{"compound": "Sr4AgAuN", "space_group": "Cmcm", "method": "r²SCAN", "shortest Sr–N distance [Å]": 2.57, "shortest Sr–Ag distance [Å]": 3.19, "shortest Sr–Au distance [Å]": 3.21}
{"compound": "Al2Ni4HfSc", "space_group": "P-6m2", "method": "HSE", "second-order elastic constant C33 [GPa]": 198.4, "second-order elastic constant C44 [GPa]": 42.15, "Voigt-Reuss-Hill Poisson ratio ν_VRH": 0.343, "polycrystalline P-wave velocity [km/s]": 5.316, "isotropic aggregate VS [km/s]": 2.598, "Debye characteristic temperature from elastic data [K]": 357.7}